Calculated properties

crystal & symmetry & theory & mean Bader basin volume (Ce) [Å³] & mean Bader basin volume (U) [Å³] & mean Bader basin volume (O) [Å³] & mean Bader basin volume (S) [Å³] \\
\hline
Ce₄UO₈S₂ & R3̄m, no. 166 & r2SCAN+rVV10 & 16.2 & 14.7 & 12.7 & 29.8 \\